{"compound": "LaMgRh2", "space_group": "P4/mmm, tetragonal", "method": "r²SCAN", "shear elastic modulus [GPa]": 38.3, "Young modulus [GPa]": 102, "Poisson's ratio σ": 0.34, "theoretical density [g/cc]": 8.20, "incompressibility K [GPa]": 103, "A^U": 0.42}
{"compound": "melilite-type Eu2MnSi2O7", "method": "r2SCAN+U", "average partial charge on europium by Bader partitioning [e]": 1.65, "average partial charge on manganese by Bader partitioning [e]": 1.50, "average partial charge on silicon by Bader partitioning [e]": 3.30, "average partial charge on oxygen by Bader partitioning [e]": -1.63}
{"compound": "SrNb6O16", "space_group": "Amm2, orthorhombic", "method": "r²SCAN", "minimum Nb–O interatomic distance [angstrom]": 1.85, "minimum Sr–O interatomic distance [angstrom]": 2.56}
{"compound": "Zr2Mn3Fe", "space_group": "C2", "method": "r²SCAN", "stiffness coefficient c44 [GPa]": 51.6, "stiffness coefficient c55 [GPa]": 70.3, "stiffness coefficient c66 [GPa]": 60.5, "stiffness coefficient c15 [GPa]": -5.4, "stiffness coefficient c25 [GPa]": 4.8, "stiffness coefficient c35 [GPa]": -8.8}